Simulation summary

At the r2SCAN with HSE06 band edges level, Mg on the U site in UMgSr2O6 (space group P21/c) shows a number of unpaired electrons per defect of charge -1 of 1, a number of unpaired electrons per defect of charge -2 of 2, a number of unpaired electrons per defect of charge -3 of 1 and a number of unpaired electrons per defect of charge -4 of 0.00. According to r2SCAN+rVV10, YLa2Sb3 (space group P-3m1) (remark: metallic, and in good metals electrons carry most of the heat) has a bulk/shear modulus ratio of 1.70, a longitudinal sound velocity of 4.17 km/s, a shear wave velocity of 2.39 km/s, a Debye-averaged speed of sound of 2.66 km/s, a θD of 247 K and a theoretical minimum κL of 0.48 W/mK.